First-principles data

formula & symmetry & system & functional & incompressibility [GPa] \\
\hline
Na2CS3 & C2/c & - & r2SCAN & 18 \\
K5AgO2Se & P4/mmm & on the lattice of K5AgO2Po & HSE06 & 18 \\